Computed values

SbAsSe3 [P21/c] by r²SCAN+rVV10 => formation energy -0.19 eV/atom
LaAgTiO4 [P4/nmm], conduction electrons by HSE06 + SOC => highest power factor over relaxation time (300 K) 3.8 ×10¹⁰ W/(m K² s), highest power factor over relaxation time (600 K) 8.4 ×10¹⁰ W/(m K² s), highest power factor over relaxation time (900 K) 13 ×10¹⁰ W/(m K² s)
LiAuI4 [P2_1/c] by r²SCAN+rVV10 => vibrational free energy (50 K) 17 meV/atom, vibrational free energy (100 K) 8 meV/atom, vibrational free energy (200 K) -24 meV/atom, vibrational free energy (298 K) -68 meV/atom, vibrational free energy (600 K) -247 meV/atom, vibrational free energy (1000 K) -544 meV/atom
Ca6AgGa5 [Cmmm], Vac(Ca)^{×} center (next to 2 Ag and 6 Ga), 36-atom cell by HSE12s => density of states within about 0.4 eV of the Fermi level 0.431 states/eV per atom
BaAlNbO5 [C2/c], Vac(O) center, site 8f at 0.2 0.43 0.9 by DFT-HSE06 (remark: further charges may be stable) => transition level above valence band (+2/+1) 3.98 eV, transition level below conduction band (+2/+1) 0.50 eV
Ba2Ir2In3Sn [Cm] by DFT-r2SCAN => shear modulus 28.9 GPa, Young's modulus 73.7 GPa, Poisson ratio 0.28, density 8.80 g/cm³, hydrostatic bulk modulus 49.5 GPa, universal anisotropy index 1.0
In4S3 [Pnnm], conduction electrons by r²SCAN + SOC (remark: The undoped crystal's own electrons and holes change the coefficient by 10 μV/K or more up to 10¹⁸ per cm³ at 900 K, and the second set's often at heavier doping and lower temperature too. Those values hang on the gap, and on giving electrons and holes the same relaxation time. r2SCAN usually makes a gap too narrow. HSE06 gives these bands a gap of 1.03 eV) => Seebeck coefficient at 300 K (doping 1e+18 per cm³) -329 μV/K, Seebeck coefficient at 300 K (doping 1e+19 per cm³) -145 μV/K, Seebeck coefficient at 300 K (doping 1e+20 per cm³) -60 μV/K
CdZnTe2 [R3m], -3% biaxial strain in the (0001) plane, other dimensions held by DFT-PBEsol => computed smallest direct gap 0.850 eV
(110) cubic Laves phase TbAl2 surface, terminated by a half-occupied layer of Al over TbAl by DFT-r2SCAN => tensile surface stress averaged over directions 0.8 N/m
(111) Hf3V2Ga6 surface [Pmmn] by DFT-r2SCAN => surface energy 1.88 J/m2
MgTa2O6 [Pbcn], Co(Mg) center, in the growth that favours it most by r²SCAN with HSE06 band edges (remark: further charges may be stable) => formation energy with Fermi level in mid gap 0.10 eV
PbCd2SnTe4 [Pmmm] by DFT-PBEsol => density of states within about 0.2 eV of the Fermi level 0.200 states/eV per atom
Zr4PdAl [I422] by DFT-r2SCAN => field gradient Vzz (Zr) -7.52 ×10²¹ V/m², field gradient's asymmetry (Zr) 0.17, quadrupole coupling size (Zr) 32.0 MHz, highest NQR line (Zr) 9.54 MHz, field gradient Vzz (Pd) -1.91 ×10²¹ V/m², field gradient's asymmetry (Pd) 0.00
C16H28Mg3N2O24 [P-1] by r²SCAN+rVV10 => shear modulus 16.9 GPa, Young's modulus 43.6 GPa, Poisson ratio 0.29, density 1.84 g/cm³, hydrostatic bulk modulus 29.1 GPa, universal anisotropy index 4.3
MnFeRhGe [F-43m] by HISS (remark: doubtful: the run may have ended in a false, metastable or unconverged electronic or spin state) => magnetic moment 1.38 μB/atom
MnNb3Se6 [P6_322] by DFT-r2SCAN => magnetic moment 0.43 μB/atom
Sr3Al3Si2SbO14 [P321] by DFT-HSE06 => computed smallest direct gap 6.070 eV
scheelite-type ScVO4 [I4_1/a], Si(V) center by r²SCAN with HSE06 band edges => transition level above valence band (0/-1) 0.87 eV, transition level below conduction band (0/-1) 3.11 eV
Ca2ZnTe2S [Immm] by SevenNet-0 (machine-learned potential) => formation energy -1.28 eV/atom
Si–Mg–O–N glass (35 at.% Si, 7.2 at.% Mg, 19.1 at.% O and 38.7 at.% N) by r²SCAN+rVV10 (remark: a learned potential made the glass) => density 2.868 g/cm³, Young's modulus 179.222 GPa, mean coordination of the cations 4.125, mean bond length 1.789 Å, formation energy -1.644 eV/atom
CeAgCd2 [Pm-3m] by SevenNet-0 (machine-learned potential) => bulk modulus 55 GPa
PCl3 [P6_3] by HSE06+D3 (remark: without LO-TO splitting) => highest zone-center phonon 516 cm-1
La2O2(SO4) [I-42m] by DFT-r2SCAN => computed least direct gap 5.50 eV [measured: La2O2(SO4) (monoclinic, C2/c): band gap = 5.3 eV]
Cr8Ir [I4/mmm] by DFT-r2SCAN => log moment slope with log volume 1.75, hydrostatic bulk modulus 121 GPa